According to optB86b-vdW, MgHfGa6 (P4/mmm) has a unit cell volume of 137.8 Å³ and a number of atoms in the cell of 8. According to DFT-PBEsol, AuAlSiSe₄ (I4̄, No. 82) has a unit cell volume (Z = 2) of 326.9 Å³. According to r²SCAN+U+rVV10, Cs2MnAuF8 (C2/m) has a unit cell volume of 435.4 Å³ and a number of atoms in the cell of 24. According to DFT-r2SCAN, Ti₃RuO₈ (Immm, No. 71) has a unit cell volume (24 atoms) of 252.0 Å³. At the SevenNet-0+D3(BJ) (machine-learned potential) level, sodium copper trifluoride (Pnma, No. 62) (remark: doubtful: it relaxed to a cell whose proportions differ from the given one's by over 8%) shows a unit cell volume (20 atoms) of 232.2 Å³. According to DFT-PBEsol, Sr2FeVO6 (P4/mmm) has a volume of the conventional unit cell of 110.4 Å³ and a number of formula units Z of 1. According to DFT-r2SCAN, Cr₂WMoO₈ (C2, No. 5) has a unit cell volume of 337.4 Å³ and a number of formula units Z of 2. According to PET-MAD-S 1.6 (machine-learned potential), wurtzite mercuric sulfide has a cell volume (Z = 2) of 104.7 Å³.